DFT results

## Ga2SiS in I-42d
strained cells' levels (r2SCAN, without spin-orbit coupling) results
deformation potential constant for holes: 1.2 eV

## Ag2GeS3 in Cmc21
strained cells' levels (r2SCAN, without spin-orbit coupling) results
deformation potential constant for holes: 3.2 eV

## SnAlAuTe4 in C2
strained cells' levels (r2SCAN, without spin-orbit coupling) results
deformation potential constant for holes: 1.9 eV

## Ga4GeAs2Se in I-42m
strained cells' levels (r2SCAN, without spin-orbit coupling) results
deformation potential constant for holes: 1.7 eV